r2SCAN + SOC run on NaBaBO3 (C2/m, monoclinic), free holes (remark: The holes are so heavy that they may hop rather than move in bands, which the calculation assumes) finished: Seebeck coefficient at 600 K and a carrier concentration of 1e+18 cm⁻³ = 804 μV K⁻¹, Seebeck coefficient at 600 K and a carrier concentration of 1e+19 cm⁻³ = 606 μV K⁻¹, Seebeck coefficient at 600 K and a carrier concentration of 1e+20 cm⁻³ = 408 μV K⁻¹, Seebeck coefficient at 600 K and a carrier concentration of 1e+21 cm⁻³ = 215 μV K⁻¹
DFT (r2SCAN) run on Hf2ZrIrN (Cmcm, orthorhombic) finished: G = 91.8 GPa, E = 238 GPa, negative ratio of transverse to axial strain = 0.30, density ρ = 13.2 g/cm3, hydrostatic bulk modulus = 193 GPa, elastic anisotropy index Aᵁ = 0.38
r2SCAN+D3(BJ) run on antimony sulfobromide (SbSBr) (C2/m, monoclinic) finished: lattice parameter a = 12.08 Å, lattice constant b = 3.941 Å, lattice constant c = 8.597 Å, density ρ = 4.761 g/cm3, average distance from each atom to its closest neighbor = 2.632 Å, average bond length from Sb to its 5 closest atoms = 2.736 Å [experimental value: SbSBr (Pnma): density 4.94 g/cm³ (298 K, X-ray)]
DFT (r2SCAN) run on filled skutterudite PrFe4P12 finished: bare plasma frequency ωpl = 1.58 eV, root-mean-square Fermi velocity = 1.72 ×10⁵ m/s, figure of merit ρ0λ = 39.0 ×10⁻¹⁶ Ω m²
DFT (r2SCAN) run on CsCaHfF7 (Cmcm) finished: formation energy from the elements = -3.99 eV per atom
DFT (r2SCAN) run on Ba3Sc2O6 (I4/mmm, tetragonal) finished: energy separation between the two highest valence bands = 0.01 eV
DFT (r2SCAN) run on La2ScMg (P4mm, tetragonal) finished: formation energy from the elements = -0.01 eV per atom
DFT (r2SCAN) run on PtIn6Si2O9 (Fm-3m, cubic) (remark: without LO-TO splitting) finished: highest phonon wavenumber at q = 0 (without LO–TO splitting) = 873 cm^-1
SevenNet-0 (machine-learned potential) run on Hf2ZrIr6Pt3 (C2/m, monoclinic) finished: G_VRH = 54.65 GPa, polycrystalline Young's modulus (Hill) = 153.2 GPa, highest phonon frequency at q = 0 for the cell used in the calculation = 166.3 cm^-1, ΔH_mix relative to ZrIr2Pt (P4/mmm) and HfIr2Pt (P4/mmm) = -2.050 meV atom⁻¹, Poisson's ratio (Hill) = 0.401, longitudinal sound speed in the polycrystalline material = 4.177 km/s
DFT (r2SCAN) run on Mn2Ir3B2 (Cmmm) finished: largest site-resolved magnetic moment = 3.89 Bohr magnetons, saturation magnetization = 0.00 T, absolute spin polarisation at the Fermi level = 0.00 %, magnetic energy difference ΔE = E_other − EFM (lowest-energy other order) = -190.1 meV per magnetic atom
r2SCAN+rVV10 run on SrCaLa2S4 (P2/m, monoclinic) finished: V/N = 25.0 Å³/atom
r2SCAN with HSE06 band edges run on tetragonal SiS2 (I-42d), P on Si's site, in the growth that favours it most finished: formation energy at the VBM for charge state +1 = -1.33 eV, formation energy at the VBM for charge state 0 = 1.32 eV, formation energy at the VBM for charge state -1 = 4.02 eV, formation energy at the VBM for charge state -2 = 8.31 eV, formation energy at the VBM for charge state -3 = 12.55 eV
DFT (r2SCAN) run on Cu2ZnSi0.5Ge0.5S4 (Pmn21, orthorhombic), disordered solid solution finished: V/N = 18.2 Å³/atom
DFT (r2SCAN) run on HfCoNiSi2 (I-4m2, tetragonal) finished: DOS at EF with SOC = 0.34 per eV per atom, SOC-corrected cohesive energy = 5.63 eV per atom
DFT (r2SCAN) run on Sc5Co4Ir (P4/mmm) finished: volume dependence of the magnetic moment, ∂ln m/∂ln V = 1.97, hydrostatic bulk modulus = 113 GPa
DFT (r2SCAN) run on CsCO2N5 (C2/c, monoclinic) finished: convex hull distance ΔE_hull = 614 meV atom⁻¹, cohesive energy Ec = 4.36 eV per atom, density ρ = 2.90 g/cm3